Computed values

[r2SCAN] IrAsS in P213, in the IrSbS lattice: lowest Γ-point phonon frequency excluding acoustic modes (imaginary reported as negative) = 108.7 cm^-1, average ε∞ = 15.34, n_avg (long-wavelength limit, mean over directions) = 3.917, linear birefringence (e-ray index minus o-ray index) = 0.000
[PBEsol] Sb2ScAlO6 in R3m, +2.25% shear, axes [1-100] and [0001]: lowest Γ-point phonon frequency excluding acoustic modes (imaginary reported as negative) = 42.94 cm^-1, average ε∞ = 5.111, n_avg (long-wavelength limit, mean over directions) = 2.261